First-principles data

W3Fe3N (Fd-3m)
functional: r2SCAN meta-GGA
total magnetic moment per atom: 1.15 μB/atom
experimental value: saturation moment per atom 0.326 μB (eta-6 carbide type, polycrystal, 5 K, SQUID magnetometry)

LiBa4TaNb2O12 (I4/mmm)
functional: GGA-PBEsol
ΔE<sub>f</sub>: -2.97 eV atom⁻¹

C1 Cl2 Eu2 N2 (C2/m, monoclinic), at T = 600 K
functional: r2SCAN meta-GGA
wavenumber below which modes carry 50% of the heat in a polycrystal with 100 nm grains: 50 cm⁻¹
wavenumber below which modes carry 90% of the heat in a polycrystal with 100 nm grains: 108 cm⁻¹

Ca3 Mg4 O24 Si8 Sr1 (P2, monoclinic)
functional: r2SCAN meta-GGA
cell volume per atom: 11.1 Å³ per atom

CuAlTeS (Cc), electrons
functional: r2SCAN+SOC
600 K Seebeck coefficient when doped to 1e+18 carriers per cubic centimeter: -584 uV/K
600 K Seebeck coefficient when doped to 1e+19 carriers per cubic centimeter: -388 uV/K
600 K Seebeck coefficient when doped to 1e+20 carriers per cubic centimeter: -207 uV/K
600 K Seebeck coefficient when doped to 1e+21 carriers per cubic centimeter: -74 uV/K

B2 O6 S1 (Ibam, orthorhombic)
functional: r2SCAN meta-GGA
root-mean-square displacement of B along one axis at 298 K: 0.080 Å
root-mean-square displacement of S along one axis at 298 K: 0.068 Å
root-mean-square displacement of O along one axis at 298 K: 0.087 Å

Nb2 Se4 Ta1 Te2 (P3m1, trigonal)
functional: r2SCAN+rVV10
size of the spin moment per tantalum atom with spin-orbit interaction included: 0.03 Bohr magnetons
size of the spin moment per niobium atom with spin-orbit interaction included: 0.52 Bohr magnetons

BiCuS2 (Pnma), Bi on S's site, site 4c at 0.14 0.25 0.4, in the growth that favours it most
functional: r2SCAN+rVV10 with HSE06 band edges
remark: further charges may be stable
defect formation energy of the -1 charge state for E<sub>F</sub> at the valence band edge: 2.24 eV

full-Heusler Ru<sub>2</sub>TiSi, elements: metals
functional: r2SCAN meta-GGA
minimum anti-site pair energy: 1.50 eV

C2 Sc3 Y1 (R-3m, rhombohedral)
functional: HSE12s
single-crystal elastic constant C33: 141.4 GPa
single-crystal elastic constant C44: 29.97 GPa
Γ-point frequency of the computational cell's topmost phonon branch: 585.9 cm⁻¹
energy relative to the composition-weighted average of Y<sub>2</sub>C and Sc<sub>2</sub>C in their R-3m forms: 24.70 meV/atom
Poisson's ratio (Hill): 0.242
longitudinal sound speed in the polycrystalline material: 6.560 km s⁻¹

Ag1 In1 O5 S1 (C2/c, monoclinic)
functional: r2SCAN meta-GGA
hull distance: 58 meV/atom
cohesive energy per atom: 4.13 eV atom⁻¹
density: 5.22 g/cm3

TlMoF4 (C2/c)
functional: r2SCAN+U
avg. Bader vol. (Tl): 28.4 Å^3
avg. Bader vol. (Mo): 12.8 Å^3
avg. Bader vol. (F): 14.4 Å^3

Ba1 F6 Sb1 (C2/m, monoclinic)
functional: r2SCAN meta-GGA
hole mass along the b-axis: 22 mₑ
hole effective mass at 2° from the a axis: 22 mₑ
hole effective mass at 2° from the c* axis: 24 mₑ

Pd1 Tl1 (P6<sub>3</sub>/mmc, hexagonal), (21-30) surface plane
functional: r2SCAN meta-GGA
specific surface energy: 0.70 J m⁻²

Cr1 S1 Te1 (F-43m, cubic), at T = 300 K
functional: r2SCAN meta-GGA
wavenumber below which vibrational modes carry 50% of the heat current: 28 cm⁻¹
wavenumber below which vibrational modes carry 90% of the heat current: 80 cm⁻¹

ordered BeSe<sub>0.5</sub>S<sub>0.5</sub> (R3m, rhombohedral)
functional: HSE06 hybrid DFT
calculated electronic band gap: 3.47 eV

La2RhGe3 (P6/mmm)
functional: r2SCAN meta-GGA
average interband contribution to Im(ε) in the 800–2500 nm range: 21

Dy2O3 (Ia-3), In on Dy's site, site 8a at 0 0 0
functional: r2SCAN with HSE06 band edges
zero-phonon transition energy for hole capture by the q = -2 defect: 4.39 eV
E<sub>rel</sub> (h⁺ capture at q = -2): 1.34 eV
mean energy of the phonons coupled to hole capture by a centre of charge -2: 42 meV
lower limit of the Huang-Rhys parameter for hole capture at q = -2: 31.6
classical barrier for nonradiative hole capture in charge state -2: 1.73 eV
peak emission energy E<sub>em</sub> for hole capture at charge -2 (if radiative): 3.05 eV

Au4 Mn1 Ti1 (C2/m, monoclinic)
functional: SevenNet-l3i5 (machine-learned potential)
ΔE<sub>f</sub>: -0.30 eV atom⁻¹

Cd2 K2 S1 Se2 (C2/m, monoclinic)
functional: r2SCAN meta-GGA
density: 3.922 g/cm3
average nearest-neighbor distance ⟨d<sub>NN</sub>⟩: 2.723 Å
a-axis lattice constant: 14.42 Å
b lattice parameter: 4.326 Å
cell length c: 7.964 Å
lattice angle β of the conventional cell: 122.8 degrees

Cs1 Mg2 Rb1 Sb2 (P4mm, tetragonal)
functional: PET-MAD-S 1.6 (machine-learned potential)
lowest ω<sub>opt</sub>(Γ) (< 0 if imaginary): 57.56 cm⁻¹
average κ<sub>L</sub> at 300 K: 2.077 W m-1 K-1
phonon thermal conductivity perpendicular to the c-axis at 300 K: 2.738 W m-1 K-1
κ<sub>L</sub>,c(300 K): 0.754 W m-1 K-1
directionally averaged lattice thermal conductivity at 300 K without isotope scattering: 2.102 W m-1 K-1

SrCu2ZnAl (Imm2)
functional: r2SCAN meta-GGA
⟨q<sub>Bader</sub>⟩(Sr): 1.36 e
⟨q<sub>Bader</sub>⟩(Cu): -0.74 e
⟨q<sub>Bader</sub>⟩(Zn): -0.76 e
⟨q<sub>Bader</sub>⟩(Al): 0.89 e

y-YDS, (103) surface plane, terminated by Si (out of SiO<sub>2</sub>), with half a layer of Y<sub>2</sub>O<sub>3</sub>, 2 O (out of SiO<sub>2</sub>) and SiO<sub>2</sub> beneath, from the bulk band edges
functional: r2SCAN meta-GGA
surface electron affinity: 0.09 eV

Ag2 Au1 Zn1 (P4/mmm, tetragonal)
functional: r2SCAN meta-GGA
⟨q<sub>Bader</sub>⟩(Ag): 0.03 e
⟨q<sub>Bader</sub>⟩(Au): -0.53 e
⟨q<sub>Bader</sub>⟩(Zn): 0.48 e